| Compound | Space group | Method | Result |
|---|---|---|---|
| BP | P42/mnm | GFN1-xTB (tight binding) | cell volume V 101.9 Å³; number of atoms in the cell 8; volume per atom 12.73 Å³ |
| ZnNi$_{5}$Fe$_{2}$ | I4/mmm | DFT-r2SCAN | conventional cell volume (Z = 2) 177.4 Å³; volume per atom 11.09 Å³ |
| SnIrMg | P4/nmm | DFT-r2SCAN | unit-cell volume 117.2 Å³; number of formula units Z 2; volume per atom 19.53 Å³ |
| ScBa$_{2}$LiSi$_{2}$ | P-4m2 | DFT-r2SCAN | unit cell volume (6 atoms) 169.4 Å³ |
| Au$_{2}$LaSi$_{2}$ | I4/mmm | optPBE-vdW | unit cell volume 201.4 Å³; number of atoms in the cell 10; volume per atom 20.14 Å³ |
| Co$_{2}$Rh | C2/m | MACE-MPA-0 (machine-learned potential) | unit cell volume 148.0 Å³; number of atoms in the cell 12 |
| ZnHgS$_{2}$ | R3m | PBE+D3(BJ) | cell volume (hexagonal axes, 12 atoms) 271.8 Å³; volume per atom 22.65 Å³ |
| strontium indate | I4/mmm | MACE-MPA-0+D3(BJ) (machine-learned potential) | cell volume (14 atoms) 195.6 Å³; volume per atom 13.97 Å³ |